Q: What does HSE06 hybrid DFT give for Ti in an interstitial position in Ta2O5 glass (mean over sites) (remark: this method missed its lab check; a learned potential made the glass; only 3 of 6 sites gave a value)?
A: The vertical level above valence band (charge +1 to +2) is 3.24 eV, the vertical level below conduction band (charge +1 to +2) is 1.70 eV, the vertical level above valence band (charge 0 to +1) is 3.91 eV and the vertical level below conduction band (charge 0 to +1) is 0.94 eV.

Q: What does HSE06 hybrid DFT give for a C atom occupying an Al site in LaAlO3 glass (mean over sites) (remark: this method missed its lab check; a learned potential made the glass; only 2 of 6 sites gave a value)?
A: The vertical level above valence band (charge 0 to -1) is 5.75 eV and the vertical level below conduction band (charge 0 to -1) is -0.42 eV.

Q: What does HSE06 hybrid DFT give for a C atom occupying an O site in In2O3 glass (mean over sites) (remark: this method missed its lab check; a learned potential made the glass)?
A: The vertical level above valence band (charge -2 to -1) is 1.51 eV and the vertical level below conduction band (charge -2 to -1) is 0.61 eV.

Q: What does HSE06 hybrid DFT give for interstitial H in amorphous InGaZnO4 (mean over sites) (remark: this method missed its lab check; a learned potential made the glass; only 1 of 12 sites gave a value)?
A: The vertical level above valence band (charge 0 to +1) is 2.11 eV and the vertical level below conduction band (charge 0 to +1) is 0.67 eV.